Simulation summary

Crystal & Symmetry & Case & Theory & Remark & Result & observed \\
\hline
MgZnSe2 & P3m1 & at 300 K & r2SCAN+rVV10 & - & frequency below which heat is carried (50%) 51 cm-1; frequency below which heat is carried (90%) 93 cm-1 & - \\
Ga5HfSc2 & I4mm, #107 & - & r2SCAN meta-GGA & - & bulk modulus 96 GPa & - \\
CuY2Te4 & Fd-3m, #227 & - & r2SCAN+rVV10 & metallic, and in good metals electrons carry most of the heat & bulk over shear modulus 3.47; longitudinal sound speed 3.54 km/s; transverse sound speed 1.62 km/s; mean sound speed 1.82 km/s; Debye temperature 171 K; minimum lattice thermal conductivity 0.38 W/(m K) & - \\
SnCu4Ca2As3 & P-4m2, #115 & - & r2SCAN meta-GGA & - & unscreened plasma energy of free electrons 4.18 eV; least unscreened plasma energy over polarisations 1.55 eV; lowest plasmon 14.55 eV; sunlight absorbed by an opaque piece 49 %; daylight through a 10 nm film 38 %; width of hyperbolic range 0.13 eV & - \\
Sn3Pt2PdLa2Ca & Amm2, #38 & - & r2SCAN meta-GGA & metallic, and in good metals electrons carry most of the heat & bulk over shear modulus 2.10; longitudinal sound speed 4.02 km/s; transverse sound speed 2.17 km/s; mean sound speed 2.42 km/s; Debye temperature 253 K; minimum lattice thermal conductivity 0.57 W/(m K) & - \\
SrHfPb2O6 & F-43m & - & DFT (PBEsol) & - & energy of formation -2.1 eV per atom & - \\
GaCo2Ti2 & Immm, #71 & - & r2SCAN meta-GGA & - & colour CIELAB (L*) 81; colour CIELAB (a*) -1; colour CIELAB (b*) 1; colour CIELAB (C*) 1 & - \\
Np2MgCs2S6 & C2/m, #12 & - & r2SCAN+rVV10 & - & mean Bader basin volume (Cs) 37.1 Å³; mean Bader basin volume (Mg) 6.1 Å³; mean Bader basin volume (Np) 19.1 Å³; mean Bader basin volume (S) 32.8 Å³ & - \\
Al2CoRh & P4/mmm, #123 & P4/mmm order with 67% unlike pairs & DFT (PBEsol) & - & density 7.305 g/cm³; mean distance to the nearest neighbour 2.502 Å; lattice constant a 5.819 Å; lattice constant c 5.795 Å & - \\
TiZr5 & P-62m, #189 & - & r2SCAN meta-GGA & - & width of hyperbolic range 0.00 eV; mean interband ε2 from 800 to 2500 nm 52 & - \\
Sr2EuTeO6 & P21/c & - & r2SCAN meta-GGA & - & resistivity times mean free path along worst axis 520 ×10⁻¹⁶ Ω m²; spin polarisation of current 95 % & - \\
Mn2NiCoCa6O12 & R32, #155 & - & HSE06 hybrid DFT & not the ground state & largest spin moment on one atom 2.897 μB & - \\
Au7Ag2 & P-62m, #189 & - & r2SCAN meta-GGA & - & states at Fermi level with spin-orbit coupling 0.26 per eV per atom & - \\
RuTaS4 & Amm2, #38 & - & r2SCAN+rVV10 & - & wavelength (dip in reflectance) 430 nm; reflectance (dip in reflectance) 32 % & - \\
Al4ZnTa & Pmmm, #47 & - & r2SCAN meta-GGA & - & field gradient Vzz (Ta) -22.2 ×10²¹ V/m²; field gradient's asymmetry (Ta) 0.80; quadrupole coupling size (Ta) 1703 MHz; highest NQR line (Ta) 340 MHz; field gradient Vzz (Zn) -5.05 ×10²¹ V/m²; field gradient's asymmetry (Zn) 0.34 & - \\
a-Ti0.77Hf0.23Ox & - & - & r2SCAN+rVV10 & a learned potential made the glass; this method failed its lab check; its conductivities tend to be low & Allen-Feldman thermal conductivity (100 K) 0.451 W/(m K); Allen-Feldman thermal conductivity (150 K) 0.675 W/(m K); Allen-Feldman thermal conductivity (200 K) 0.844 W/(m K); Allen-Feldman thermal conductivity (250 K) 0.968 W/(m K); Allen-Feldman thermal conductivity (400 K) 1.17 W/(m K); Allen-Feldman thermal conductivity (500 K) 1.24 W/(m K) & - \\
Ni4Y3B4C3 & I4/mmm, #139 & point defect V_{C}^×, site 4e at 0 0 0.2, C-rich & r2SCAN meta-GGA & - & defect formation energy 0.8 eV & - \\
CdSiAs2(110)/K2PtCl4(111) heterojunction & - & - & r2SCAN+rVV10 with HSE06 band edges & - & valence offset (film less substrate) 1.59 eV; conduction offset (film less substrate) -0.0230 eV & - \\
NpPbRbO6 & Imma, #74 & - & r2SCAN meta-GGA & - & energy above hull 108 meV/atom; cohesive energy 4.75 eV/atom; density 6.25 g/cm³; formation energy with spin-orbit coupling -1.990 eV/atom & - \\
Mg3BN3 & P63/mmc, #194 & +1.5% biaxial strain in the (0001) plane & HSE06 hybrid DFT & - & lowest optical phonon at the zone centre (negative if imaginary) 54.48 cm⁻¹ & - \\
AuRh2Ti & P4/mmm, #123 & - & r2SCAN meta-GGA & - & permittivity at 633 nm (ε1) 10; permittivity at 633 nm (ε2) 50 & - \\
Sn2CaS4 & Ama2, #40 & - & r2SCAN+rVV10 & - & electrons per atom (filled shells, Sn 5s) 1.5; band centre from the valence band top (filled shells, Sn 5s) -6.67 eV; electrons per atom (filled shells, Sn 5p) 1.8; electrons per atom (filled shells, S 3p) 4.8; band centre from the valence band top (filled shells, S 3p) -2.67 eV & - \\
Ga2AuAg2 & C2/c, #15 & - & r2SCAN meta-GGA & - & resistivity times mean free path along worst axis 20.8 ×10⁻¹⁶ Ω m² & - \\
Fe3(SO4)2(OH)5·2H2O & P1, #1 & - & r2SCAN+U+rVV10 & - & shear modulus 37.2 GPa; Young's modulus 89.1 GPa; Poisson ratio 0.20; density 3.04 g/cm³; hydrostatic bulk modulus 42.9 GPa; universal anisotropy index 0.83 & (H3O)Fe3(SO4)2(OH)6 (hydronium jarosite, R-3m): density = 3.01 g/cm³ \\